First-principles data

Formula  Space group  Method  Result
monoclinic Ba₈TiW₁₆O₅₁(TeO₃)₇  Cm  DFT-r2SCAN  unit cell volume (208 atoms) 3091 Å³
tetragonal ZrNb₂N  P4/nmm  DFT-r2SCAN  unit cell volume (8 atoms) 123.0 Å³
hexagonal Y₂Rh₃Zn  P6₃/mmc  DFT-r2SCAN  unit-cell volume (Z = 2) 211.9 Å³
monoclinic FeP₂O₇  P2₁  r2SCAN+U  cell volume V 270.6 Å³; number of atoms in the cell 20; volume per atom 13.53 Å³